When HfPdAl2 (Cmcm) is calculated with r2SCAN meta-GGA, the states at the Fermi level is 0.32 per eV per atom.

When Sc2H (Pna21) is calculated with r2SCAN meta-GGA, the states at the Fermi level is 0.61 per eV per atom.

When La3Ir2In3 (C2/m) is calculated with r2SCAN meta-GGA, the states at the Fermi level is 0.46 per eV per atom.

When Y3Ir2In (P4/mmm) is calculated with r2SCAN meta-GGA, the states at the Fermi level is 0.44 per eV per atom.

When Bi3InTe4 (I4/mmm) is calculated with r²SCAN+rVV10, the states at the Fermi level is 0.49 per eV per atom.

When GdCuPb (P63/mmc) is calculated with r2SCAN meta-GGA, the states at the Fermi level is 0.20 per eV per atom.

We ran r2SCAN meta-GGA on ScIrZn2 (I4/mmm) and found that its states at the Fermi level is 0.31 per eV per atom.

When Pd6CuAl (P4/mmm) is calculated with r2SCAN meta-GGA, the states at the Fermi level is 0.92 per eV per atom.